Re3Ba5O15Br (space group #185); r²SCAN; incompressibility 58 GPa